Nb10SnPb in C2/m, -1.5% uniaxial strain along [100] | PBEsol+DMFT | electronic specific-heat coefficient γ 28.33 mJ/(mol K²)
Sc2TiN3 in Cmmm | PBEsol+DMFT | electronic specific-heat coefficient γ 3.384 mJ/(mol K²)